We ran MGGAC on Nb2Fe3Pt3 in Pmmm (remark: another spin order may be lower) and found that its total magnetic moment is 4.01 μB per formula unit.

We ran PBE on Hg2HfI6 in R-3 and found that its magnetic moment per formula unit is 0.00 μB.